compound, space group, system, theory, remark, result
monoclinic ZrO2, P21/c, Ge on Zr's site next to Sc on Zr's site, PBE0, -, E_b for Ge(Zr)[0] + Sc(Zr)[0] → (Ge(Zr)-Sc(Zr))[0] (isolated defects minus complex) 0.46 eV; E_b for Ge(Zr)[0] + Sc(Zr)[-] → (Ge(Zr)-Sc(Zr))[-] (isolated defects minus complex) 0.10 eV; E_b for Ge(Zr)[2-] + Sc(Zr)[-] → (Ge(Zr)-Sc(Zr))[3-] (isolated defects minus complex) -0.19 eV
diamond cubic Si, -, Bi(Si)-Sb(Si) pair, r2SCAN, -, E_b for Bi(Si)[+] + Sb(Si)[+] → (Bi(Si)-Sb(Si))[2+] (isolated defects minus complex) -0.49 eV
monoclinic HfO2, -, Ca(Hf)-S(O) pair, r2SCAN, the host may rearrange around Ca_Hf–S_O(+6); Ca_Hf–S_O(+6) may not be converged; the host may rearrange around Ca_Hf(0); the host may rearrange around S_O(+6); S_O(+6) may not be converged, E_b for Ca(Hf)[0] + S(O)[6+] → (Ca(Hf)-S(O))[6+] (isolated defects minus complex) 1.81 eV
ordered Hf0.5Zr0.5O2, Pc, "La(Hf)-Ta(Hf) pair, an ordered alloy", HSE06, -, E_b for La(Hf)[0] + Ta(Hf)[+] → (La(Hf)-Ta(Hf))[+] (isolated defects minus complex) 0.14 eV; E_b for La(Hf)[-] + Ta(Hf)[+] → (La(Hf)-Ta(Hf))[0] (isolated defects minus complex) 0.27 eV; E_b for La(Hf)[-] + Ta(Hf)[0] → (La(Hf)-Ta(Hf))[-] (isolated defects minus complex) 0.09 eV; E_b for La(Hf)[-] + Ta(Hf)[-] → (La(Hf)-Ta(Hf))[2-] (isolated defects minus complex) 0.00 eV
hexagonal GaN, -, C(Ga)-V(Ga) pair, HSE06, -, "E_b for p-type limit, E_F = E_v (isolated defects minus complex) 0.95 eV; E_b for E_F = E_v + E_g/2 (isolated defects minus complex) 1.95 eV; E_b for n-type limit, E_F = E_c (isolated defects minus complex) 2.43 eV; E_b for neutral defects (isolated defects minus complex) 3.69 eV"
rutile GeO2, -, F(O)-N(O) pair, r2SCAN, -, E_b for F(O)[+] + N(O)[0] → (F(O)-N(O))[+] (isolated defects minus complex) 0.17 eV; E_b for F(O)[+] + N(O)[-] → (F(O)-N(O))[0] (isolated defects minus complex) 0.72 eV
wurtzite AlN, -, Si(Al)-Si(Al) pair, r2SCAN, -, E_b for Si(Al)[+] + Si(Al)[+] → (Si(Al)-Si(Al))[2+] (isolated defects minus complex) -0.62 eV; E_b for Si(Al)[-] + Si(Al)[+] → (Si(Al)-Si(Al))[0] (isolated defects minus complex) 0.80 eV
β-Ga2O3, -, Be(Ga)-V(Ga) pair, r2SCAN, Be_Ga–v_Ga can rearrange into a lower defect; the host may rearrange around v_Ga(-2); v_Ga can rearrange into a lower defect, E_b for Be(Ga)[-] + V(Ga)[2-] → (Be(Ga)-V(Ga))[3-] (isolated defects minus complex) -0.38 eV